First-principles data

DFT (r2SCAN) run on CaY3Ir8 (R3m) finished: plasma frequency ωp = 2.99 eV, Fermi-surface rms average of vF = 2.93 ×10⁵ m/s, ρ0λ product = 17.2 ×10⁻¹⁶ Ω m², ωp,min = 2.92 eV, highest plasma frequency ωp in any direction = 3.03 eV, ρλ along the most favorable axis = 16.7 ×10⁻¹⁶ Ω m²
r2SCAN+rVV10 run on Pb3O(BO3)F (Pbcm) finished: energy separation between the two highest valence bands = 0.00 eV
MACE-MPA-0 (machine-learned potential) run on ScGe₂InSeS₄ (Cm) finished: lowest zone-center optical phonon frequency (negative if imaginary) = -105.8 1/cm
DFT (r2SCAN) run on Pd₁₂Fe₃W (P4/mmm) finished: N(EF) = 0.38 per eV per atom
hybrid DFT (HSE06) run on Pd₂Lu₂Li₂SiGe (R3m), superlattice, 1/1 stacking finished: theoretical Eg = 0.6 eV
DFT (r2SCAN) run on Ni₆Ca₂BP (R3̄m) finished: avg. Im ε_inter for λ from 800 to 2500 nm = 43
r2SCAN+rVV10 run on rhombohedral LaAlO₃ (0001)/MgB₉N (0001) stack finished: separation work = 1.70 J/m², d_min (film–substrate) = 1.41 Å, interface dipole = -0.68 eV
DD-RSH-CAM run on Re₃TlSe₄Cl₂ (P1̄), Se-site vacancy, 2i site at (0.46, 0.86, 0.9) finished: (+2/+1) CTL above the VBM = 0.10 eV, (+2/+1) CTL below the CBM = 2.33 eV, (+1/0) CTL above the VBM = 0.69 eV, (+1/0) CTL below the CBM = 1.74 eV
DFT (r2SCAN) run on Sn₅In₂Mg (Imm2) finished: In 5s electron count per atom (filled states) = 1.4, EF-referenced center of mass of the occupied In 5s partial DOS = -4.56 eV, In 5p electron count per atom (filled states) = 1.8, EF-referenced center of mass of the occupied In 5p partial DOS = -4.24 eV, Sn 5s electron count per atom (filled states) = 1.7, EF-referenced center of mass of the occupied Sn 5s partial DOS = -6.60 eV
r2SCAN+U run on K3CdMn2F9 (P-3m1) finished: magnetic moment = 0.0 μB/atom
r2SCAN+U run on KNiTc2O8 (C2/m) finished: volume magnetization μ0M = 0.061 T, spin polarization P at the Fermi energy = -100 %
r2SCAN+D3(BJ) run on Ti₃Zr₃Te₄ (Amm2), +2% [100] uniaxial strain, lateral dimensions fixed finished: lowest zone-center optical phonon frequency (negative if imaginary) = 60.53 1/cm
DFT (r2SCAN) run on GaCu₂Ba (R3̄m) finished: lowest principal resistivity ρ_min at 300 K (phonon scattering only) = 15.57 μΩ cm
DFT (r2SCAN) run on ZnNi₉La₂ (Cmmm) finished: magnetic moment = 0.2 μB/atom
r2SCAN+rVV10 run on a-Si₀.₆₄Al₀.₃₆O₀.₆₉₃N₀.₇₅₁ (remark: a learned potential made the glass; this method failed its lab check; its conductivities tend to be low) finished: thermal conductivity at 600 K from Allen-Feldman theory = 1.58 W/m-K
HSE06 + SOC run on In₀.₆₈₇₅Al₀.₀₆₂₅Ga₀.₂₅As₀.₆₂₅P₀.₃₇₅/InP heterojunction, (001) orientation, at the in-plane lattice constant of InP finished: CBM of the second layer relative to the first layer = 0.161 eV, VBM of the first layer relative to the second layer = 0.274 eV, theoretical band gap Eg of the first layer = 0.949 eV, theoretical band gap Eg of the second layer = 1.384 eV
r2SCAN with HSE06 band edges run on MgSnN₂ (magnesium tin nitride) (I4̄2d), Co atom occupying a Sn lattice site, assuming phase equilibrium with the bulk decomposition products finished: E_form (EF at midgap) = 2.27 eV
DFT (r2SCAN) run on Al₃FeMn₂ (P4/mmm), neutral Mn-site vacancy, at the Mn-rich extreme finished: defect formation energy without geometry optimisation = 1.59 eV
DFT (LDA) run on Zr₂Ca₂N₅ (P4/mmm) finished: average volume per atom = 14 Å³ per atom
HLE17 run on CdCu₂GeSe₂S₂ (P1) finished: theoretical lowest direct bandgap = 0.908 eV
DFT (r2SCAN) run on Mo4CoRh (F-43m) finished: magnetic moment = 0.3 μB/atom
the Bethe-Salpeter equation (on r2SCAN's bands) run on Al₃CuP₂Se₂ (P4̄m2) finished: S1 exciton binding energy (BSE) = 0.139 eV, ΔEST = 2.8 meV, E(first non-dark singlet) − E(S1) = 139 meV
DFT-PBEsol run on SnPb₃S₄ (R3̄m), (0001)-plane biaxial strain: +1.2% finished: lowest zone-center optical phonon frequency (negative if imaginary) = 30.25 1/cm
r2SCAN+rVV10 run on SrLa4Te5 (I4/mmm) finished: La 5d electron count per atom (filled states) = 2.2, La 4f electron count per atom (filled states) = 0.2, EF-referenced center of mass of the occupied La 4f partial DOS = -1.99 eV, Te 5s electron count per atom (filled states) = 1.6, EF-referenced center of mass of the occupied Te 5s partial DOS = -12.22 eV, Te 5p electron count per atom (filled states) = 4.6